DFT results

- intermetallic Ir3InGa2 (space group P-3m1, no. 164), (11-20)-oriented surface, sites: 2: the study of adsorption in the RPA (on RPBE's orbitals and structures) energy of CO on one atom less that at its best other site, in the RPA -0.66 eV